Calculations on CuO$_{4}$PtZn (space group Imma) with r²SCAN yield an average electron effective mass of 2.00 m_0.

With vdW-DF-cx, we obtain for Ca$_{4}$S$_{5}$Zn (space group R$\bar{3}$m) an average electron effective mass of 0.46 m_0.

With r²SCAN+rVV10, we obtain for La2ZnS4 (space group Pnma) an average electron effective mass of 1.20 m_0.

With r²SCAN+rVV10, we obtain for Br$_{8}$NaPb$_{2}$Sb (space group P2/m) an average electron effective mass of 1.10 m_0.

With r²SCAN+U, we obtain for Li2Co3O6 (space group Cc) an average electron effective mass of 47.00 m_0.

Calculations on GdO$_{6}$PdSb (space group P312) with r²SCAN yield an average electron effective mass of 2.50 m_0.

With r²SCAN+rVV10, we obtain for Ce$_{2}$Na$_{3}$NpSe$_{6}$ (space group C2/m) an average electron effective mass of 1.00 m_0.

With rSCAN, we obtain for AlNaO$_{4}$Si (space group I$\bar{4}$) an average electron effective mass of 0.49 m_0.

Calculations on Tl4InBr7 (space group C2/m) with r²SCAN+rVV10 yield an average electron effective mass of 0.92 m_0.

With r²SCAN+rVV10, we obtain for Bi$_{2}$Rb$_{3}$ScSe$_{6}$ (space group C2/m) an average electron effective mass of 0.51 m_0.

Calculations on Ca3PuBr8 (space group R-3m) with r²SCAN+rVV10 yield an average electron effective mass of 0.78 m_0.

Calculations on InO$_{3}$Sc (space group Pmn2$_{1}$) with GGA-PBEsol yield an average electron effective mass of 0.31 m_0.